Computed values

We ran r2SCAN+rVV10 shifted to the HSE06 gap on CrSCl [No. 59] and found that its refractive index na at 589 nm is 2.73, its b-axis refractive index at 589 nm is 4.29 and its refractive index at 589 nm for light polarized along c is 2.47.
When Sb substituting for P (site 4 of 4) in GaAl5P4As2 [Cm] (1 in 12) is calculated with r2SCAN, the calculated largest energy gap near the Fermi level is 1.742 eV and the calculated highest occupied to lowest unoccupied eigenvalue gap is 1.742 eV.
When SrPd4Ga2Al [R-3m] is calculated with r2SCAN, the free-carrier plasma energy without interband screening is 5.72 eV, the smallest eigenvalue of the unscreened plasma frequency tensor is 3.85 eV, the energy of the lowest-lying plasmon is 12.03 eV, the plasmonic figure of merit −ε′/ε″ at 633 nm is 0.99, the total solar absorptance of an opaque surface is 30 % and the daylight transmittance of a 10 nm film is 44 %.
When a dilute Cu solute in Sc8Ti7N14 [C2/m] is calculated with r2SCAN, the dissolution energy of copper is 3.48 eV, the enthalpy of dissolution per Cu atom at saturation is 3.48 eV, the relaxation volume of the Cu solute is 11.5 Å^3 and the solution enthalpy difference (at saturation minus from the element) is 0.00 eV.